Simulation summary

r2SCAN+rVV10 run on Pnma PtSi(011) on I-42d AgAlTe2(110) (remark: this method failed a lab check: work of separation) finished: ideal work of separation (W_sep) = 0.93 J/m²
r2SCAN+rVV10 run on P2_13 rhodium silicide (110)/Pa-3 platinum diarsenide (110) (remark: this method failed a lab check: work of separation) finished: ideal work of separation (W_sep) = 2.21 J/m²
r²SCAN run on Ca7B2 (space group C2/m) finished: formation energy = -0.09 eV/atom
r²SCAN run on Ta2Se3 (space group P2_1/m) finished: average Bader charge of Ta = 1.39 e, average Bader charge of Se = -0.92 e
r²SCAN run on Zr6CBi (space group R-3) finished: modulus of elasticity in shear = 56.4 GPa, elastic modulus (E) = 144 GPa, ν = 0.28, mass per unit volume = 7.44 g/cc, hydrostatic bulk modulus = 109 GPa, universal anisotropy = 0.12
HSE06 run on ZnCN2 (space group I-42d), chromium dopant on a zinc site finished: transition level ε(+/0) measured from the VBM = 1.83 eV, transition level ε(+/0) measured down from the CBM = 3.09 eV, transition level ε(0/-) measured from the VBM = 3.99 eV, transition level ε(0/-) measured down from the CBM = 0.93 eV, transition level ε(-/2-) measured from the VBM = 4.71 eV, transition level ε(-/2-) measured down from the CBM = 0.21 eV
r²SCAN run on Ag5Au4Ge (space group P4/mmm) (remark: metallic, and in good metals electrons carry most of the heat) finished: ratio of bulk to shear moduli (K/G) = 8.95, vl = 3.17 km/s, shear wave velocity = 0.99 km/s, vm = 1.12 km/s, Debye temperature TD = 129 K, minimal lattice thermal conductivity (k_min) = 0.42 W/m·K
GGA-PBEsol run on In2Al3P4Sb(11-20) slab (space group R3m), 4.1 Å thick finished: conduction band minimum below the vacuum level = 3.75 eV
r2SCAN+rVV10 run on CuAlGeTe4 (space group I-4), temp. 300 K finished: frequency at 50% cumulative lattice thermal conductivity for 100 nm grains = 43 1/cm, frequency at 90% cumulative lattice thermal conductivity for 100 nm grains = 74 1/cm
the study of doping limits (r2SCAN, against HSE06's band edges) run on pyrochlore Tb2Zr2O7 finished: EC − EF at the n-type doping limit = 0.70 eV
r2SCAN+rVV10 run on Cu2AlBS4(101) slab (space group I-4) finished: surface energy = 0.66 J/m²
GGA-PBEsol run on Al4ZrGeS10 (space group Amm2) finished: formation energy = -0.91 eV/atom
MS-B86bl run on MgScSi2 (space group P4/mmm) finished: formation energy = -0.25 eV/atom
r²SCAN run on CrMnGaC (space group P-3m1) finished: calculated electronic band gap = 0.00 eV
r²SCAN run on Ca8In2Ga (space group C2/m) finished: electron occupation of the 4p subshell per gallium atom = 3.8, barycentre of the filled part of the Ga 4p band referenced to the Fermi energy = -1.19 eV
r²SCAN run on RbBaGaF6 (space group P-31c) finished: EFG tensor eigenvalue Vzz for Rb = 8.69 ×10²¹ V/m², EFG asymmetry parameter η at the Rb site = 0.00, Rb quadrupolar coupling constant CQ (absolute value) = 28.0 MHz, highest Rb NQR frequency = 14.0 MHz, EFG tensor eigenvalue Vzz for Ba = 11.6 ×10²¹ V/m², EFG asymmetry parameter η at the Ba site = 0.00